Calculated properties

Rb4OBr2 [I4/mmm, #139]
functional: r2SCAN+rVV10 shifted to the HSE06 gap
theoretical absorption onset energy minus bandgap: 0.64 eV
photon energy at which the direct absorption coefficient reaches 10 μm⁻¹: 5.72 eV
direct absorption coefficient at 589 nm: 0.59 per μm
limiting efficiency of a 0.5-micrometre-thick solar cell based on the direct absorption spectrum: 15.3 %